Calculated properties

Formula  Symmetry  Case  Theory  Result
rhodium platinum arsenide RhPtAs  F-43m, cubic  -  vdW-DF3-opt1  lowest optical phonon at the zone centre (negative if imaginary) 160.5 cm⁻¹
MgMnSiO4  Pnma  -  r2SCAN+U  vibrational free energy (50 K) 81 meV/atom; vibrational free energy (100 K) 80 meV/atom; vibrational free energy (200 K) 74 meV/atom; vibrational free energy (298 K) 61 meV/atom; vibrational free energy (600 K) -12 meV/atom; vibrational free energy (1000 K) -162 meV/atom
Sr-Cu-Au-Al compound Sr2Cu3AuAl4  P-4m2, tetragonal  -  r2SCAN meta-GGA  absorption of a small sphere in water (400 to 700 nm) 30 μm²/μm³; absorption of a small sphere in water (700 to 1350 nm) 4.2 μm²/μm³
Zr-Mn-Rh compound ZrMnRh2  P4/mmm, tetragonal  -  r2SCAN meta-GGA  shear modulus 75 GPa; Young's modulus 198 GPa
PdBi2  I4/mcm  -  r2SCAN meta-GGA  shear modulus 16 GPa; Young's modulus 46 GPa
zirconium iridium nitride Zr4Ir2N  Fd-3m, cubic  (110)-oriented surface, Zr2Ir termination above ZrN  r2SCAN meta-GGA  work function 3.65 eV
tetragonal perovskite CoBiO3  -  -  r2SCAN+U  sizes of spin moments (with spin-orbit coupling, Co) 2.72 μB
Ba2GeO4  I4/mmm, tetragonal  -  r2SCAN0  energy of formation -2.58 eV/atom
Ag2ZrP2O8  P-3, trigonal  -  r2SCAN meta-GGA  field gradient Vzz (Ag) -9.63 ×10²¹ V/m²; field gradient's asymmetry (Ag) 0.00; field gradient Vzz (Zr) -1.74 ×10²¹ V/m²; field gradient's asymmetry (Zr) 0.00; quadrupole coupling size (Zr) 7.39 MHz; highest NQR line (Zr) 2.22 MHz
Y2MgNi  P4/mmm  -  r2SCAN meta-GGA  electrons per atom (filled shells, Y 4d) 2.3; band centre from the Fermi level (filled shells, Y 4d) -1.75 eV; electrons per atom (filled shells, Ni 3d) 8.9; band centre from the Fermi level (filled shells, Ni 3d) -1.86 eV
yttrium hafnium nitride YHf2N2  Immm, orthorhombic  -  the bands' velocities (r2SCAN, with PBEsol's spin-orbit correction)  plasma energy in r2SCAN, with any correction for spin-orbit coupling 4.10 eV
C13H9Cl2N5O2S  P-1, triclinic  -  r2SCAN+rVV10  volume 11.2 Å³/atom